DFT results

A15 Nb$_3$Pt (space group Pm-3n)
functional: HSE06
unit cell volume: 136.8 Å³
number of formula units Z: 2

rhombohedral CuGeO$_3$ (space group R-3)
functional: r2SCAN+U
volume of the unit cell (hexagonal axes, Z = 18): 1539 Å³

hexagonal WMo$_2$N$_3$ (space group P6$_3$/mmc)
functional: PBEsol
unit cell volume (Z = 2): 118.3 Å³

trigonal Hf$_2$CN$_4$ (space group P-3m1)
functional: PET-MAD-S 1.6 (machine-learned potential)
unit-cell volume (7 atoms): 85.95 Å³

tetragonal HfRhCuSi$_2$ (space group I-4m2)
functional: PBEsol
cell volume (10 atoms): 143.4 Å³

RuAl (space group P4/mmm)
functional: r²SCAN
unit-cell volume: 26.53 Å³
number of atoms in the cell: 2
volume per atom: 13.26 Å³

tetragonal TiNbO$_4$ (space group I-4m2)
functional: r²SCAN
cell volume V: 148.5 Å³
number of atoms in the cell: 12

rutile HfO$_2$
functional: LDA
unit cell volume: 72.37 Å³
number of formula units Z: 2

monoclinic Sr$_3$Au$_4$Zn$_7$ (space group C2/m)
functional: r²SCAN
unit-cell volume (28 atoms): 580.2 Å³

cubic ZnTeO$_4$ (space group F-43m)
functional: PBEsol
conventional cell volume (24 atoms): 630.7 Å³

rhombohedral GeTiN$_2$ (space group R-3m)
functional: MACE-MPA-0 (machine-learned potential)
conventional cell volume (hexagonal axes, Z = 3): 142.4 Å³

orthorhombic Ta$_3$CuAu$_2$Zn$_6$ (space group Cmmm)
functional: PET-OMat-S (machine-learned potential)
volume of the unit cell (Z = 2): 376.7 Å³

orthorhombic ordered Sr$_{0.5}$Ca$_{1.5}$Si$_{0.5}$Ge$_{0.5}$ (space group Pmc2$_1$)
functional: PBEsol
volume of the conventional unit cell (12 atoms): 338.6 Å³

orthorhombic Hf$_4$CN$_3$ (space group Cmmm)
functional: SevenNet-l3i5 (machine-learned potential)
volume of the conventional unit cell (Z = 2): 190.2 Å³

hexagonal Ti$_3$C$_2$Si (space group P6$_3$/mmc)
functional: r²SCAN
unit-cell volume (12 atoms): 144.1 Å³
volume per atom: 12.01 Å³

InGaAl2As2Sb2 (space group Fmm2)
functional: PBE
cell volume V (32 atoms): 901.0 Å³